Computed values

Formula & Space group & Theory & Result \\
\hline
orthorhombic Ir$_{7}$Ga$_{8}$ & #47 & DFT-r2SCAN & cell volume V 216.0 Å³; number of formula units Z 1 \\
rhombohedral Li$_{2}$Br$_{3}$ & #167 & DFT-PBE & cell volume V (hexagonal axes, Z = 6) 729.4 Å³; volume per atom 24.31 Å³ \\
MoPt2-type VPt$_{2}$ & - & PET-OMat (a learned potential that was trained on PBE), at its own relaxed structure and not DFT's & cell volume V 88.20 Å³; number of formula units Z 2 \\
KMgBiH6 & P3m1 & DFT-r2SCAN & cell volume V (9 atoms) 144.7 Å³ \\
orthorhombic BaAgCuTe$_{2}$ & #62 & HSE06+D3 & cell volume V 527.8 Å³; number of atoms in the cell 20 \\
triclinic Hf$_{3}$STe$_{3}$Se$_{2}$ & #1 & BEEF-vdW & cell volume V (9 atoms) 270.2 Å³; volume per atom 30.02 Å³ \\
tetragonal Ti$_{3}$Ir$_{2}$Pd & #123 & DFT-PBEsol & cell volume V (Z = 1) 88.75 Å³ \\
TlSe-type TlS & - & DFT-HSE06 & cell volume V 434.1 Å³; number of atoms in the cell 16 \\
Fe2CoB & I-4 & DFT-PBE & cell volume V (Z = 8) 305.9 Å³; volume per atom 9.560 Å³ \\
orthorhombic Rh$_{2}$Si & #62 & DFT-r2SCAN & cell volume V 157.8 Å³; number of atoms in the cell 12 \\
davemaoite (CaSiO$_{3}$) & #221 & DFT-HSE06 & cell volume V (Z = 1) 45.40 Å³ \\
tetragonal VNi$_{2}$Zn & #123 & DFT-PBEsol & cell volume V (4 atoms) 45.83 Å³ \\
MgCdZn2SeS3 & Cm & DFT-PBEsol & cell volume V 353.9 Å³; number of formula units Z 2 \\
cubic TiO & #221 & DFT-r2SCAN & cell volume V (Z = 3) 66.84 Å³; volume per atom 11.14 Å³ \\
PtV2Te6 & C2/m & r2SCAN+rVV10 & cell volume V 469.3 Å³; number of atoms in the cell 18 \\
cubic Laves phase HfFe$_{2}$ & - & DFT-HSE06 & cell volume V 365.7 Å³; number of formula units Z 8; volume per atom 15.24 Å³ \\